Computed values

formula, space group, method, unit-cell volume (Z = 2) [Å³]
Co2Zr2TaN5, P-1, DFT (r2SCAN), 216.0